Formula & Space group & System & Theory & Minimum direct gap from r²SCAN-based G₀W₀ [eV] & Eg,dir − Eg (G0W0 on r2SCAN) [eV] \\
\hline
barium magnesium tantalate & P-3m1, #164 & start: r²SCAN & G₀W₀@r2SCAN & 5.66 & 0.24 \\